Calculated properties

r2SCAN run on a-Al0.85W0.15O1.725 (remark: a learned potential made the glass) finished: static relative permittivity εr = 8.571
r2SCAN run on a-Si0.94Y0.06O1.97 (remark: a learned potential made the glass) finished: static relative permittivity εr = 4.426
r2SCAN run on amorphous Si94Y6 oxynitride with 94% N (remark: a learned potential made the glass) finished: static relative permittivity εr = 8.95
r2SCAN run on a-Hf0.51Al0.25La0.24O1.755 (remark: a learned potential made the glass) finished: static relative permittivity εr = 19.811
r2SCAN run on a-Al0.67Si0.33O1.665 (remark: a learned potential made the glass) finished: static relative permittivity εr = 7.025
r2SCAN run on a-AlSiHfOxNy (Al:Si:Hf = 71:22:7, O:N = 61:39) (remark: a learned potential made the glass) finished: static relative permittivity εr = 10.662
r2SCAN run on a-Hf0.45Si0.28Mg0.18Ti0.09O1.82 (remark: a learned potential made the glass) finished: static relative permittivity εr = 13.626
r2SCAN run on a-Zr0.67Ti0.21Hf0.12O2 (remark: a learned potential made the glass) finished: static relative permittivity εr = 23.623
r2SCAN run on 73SnO2–5.8In2O3–11.6ZnO–9.5SiO2 glass (mol%) (remark: a learned potential made the glass) finished: static relative permittivity εr = 14.6
r2SCAN run on a-B0.52Mg0.2Ca0.14Zr0.14O1.4 (remark: a learned potential made the glass) finished: static relative permittivity εr = 9.835
r2SCAN run on a-SiSrAlYOxNy (Si:Sr:Al:Y = 52:17:16:15, O:N = 93:7) (remark: a learned potential made the glass) finished: static relative permittivity εr = 8.612
r2SCAN run on amorphous Sn54Zn35In11 oxide (remark: a learned potential made the glass) finished: static relative permittivity εr = 14.602
r2SCAN run on a-Zn0.73Ga0.13Mg0.08W0.06O1.185 (remark: a learned potential made the glass) finished: static relative permittivity εr = 12.786
r2SCAN run on amorphous Nb50Ti50 oxide (remark: a learned potential made the glass) finished: static relative permittivity εr = 27.968
r2SCAN run on a-SiAlOxNy (Si:Al = 76:24, O:N = 84:16) (remark: a learned potential made the glass) finished: static relative permittivity εr = 5.494
r2SCAN run on amorphous Si62Al28Mg10 oxide (remark: a learned potential made the glass) finished: static relative permittivity εr = 5.707